Simulation summary

Q: What does r²SCAN give for MgAs2O4 [P42/mbc]?
A: The F_vib(50 K) is 68 meV per atom, the F_vib(100 K) is 67 meV per atom, the F_vib(200 K) is 57 meV per atom, the F_vib(298 K) is 41 meV per atom, the F_vib(600 K) is -45 meV per atom and the F_vib(1000 K) is -214 meV per atom.